At the PET-MAD-S 1.6 (machine-learned potential) level, rhombohedral Ag6AsPS6 [R3, #146] shows a unit cell volume (hexagonal axes, Z = 3) of 903.9 Å³. At the LDA level, FeCo3S4 [I-42m] (remark: doubtful) shows a volume of the unit cell (Z = 2) of 233.8 Å³. At the r2SCAN level, monoclinic Y2Co2Ga [C2/c, #15] shows a unit cell volume (20 atoms) of 367.0 Å³ and a volume per atom of 18.35 Å³. At the SevenNet-0 (machine-learned potential) level, monoclinic Sr2O5I [C2, #5] shows a unit-cell volume of 300.8 Å³ and a number of formula units Z of 2. According to MACE-MPA-0 (machine-learned potential), SrGeSb2O8 [C2/m] has a volume of the conventional unit cell (Z = 2) of 362.1 Å³. According to r2SCAN+rVV10, monoclinic ZrVTe4 [Pc, #7] has a conventional cell volume of 2046 Å³ and a number of atoms in the cell of 72. According to PBE, orthorhombic K2CrSe2 [Immm, #71] has a cell volume V of 289.0 Å³ and a number of formula units Z of 2. At the r2SCAN level, tetragonal Fe7Rh2Ga [P4/mmm, #123] shows a unit-cell volume (10 atoms) of 124.2 Å³. At the PET-OMAD-S (machine-learned potential) level, GaAl3N4 [I-42m] shows a cell volume of 171.4 Å³ and a number of formula units Z of 2. According to MACE-MPA-0 (machine-learned potential), tetragonal ZnCdTe2 [I-42d, #122] has a conventional cell volume of 529.3 Å³ and a number of formula units Z of 4. At the PBE+D3(BJ) level, monoclinic HfTiS4 [P2/m, #10] shows a volume of the conventional unit cell of 118.8 Å³ and a number of formula units Z of 1. At the r2SCAN level, Ra3Ta4O12 [Im-3m] shows a volume of the unit cell (38 atoms) of 543.4 Å³. According to r2SCAN+rVV10, BaLaCuSe3 [Pnma] has a cell volume (24 atoms) of 629.5 Å³. According to PBE+D3(BJ), Ta2PdS6 [C2/m] has a unit cell volume of 335.9 Å³ and a number of atoms in the cell of 18. At the MACE-MPA-0+D3(BJ) (machine-learned potential) level, orthorhombic AgAuS [Cmcm, #63] shows a cell volume V of 236.1 Å³ and a number of atoms in the cell of 12. According to r2SCAN+rVV10, orthorhombic RhOSe [Iba2, #45] has a conventional cell volume of 2071 Å³ and a number of formula units Z of 48.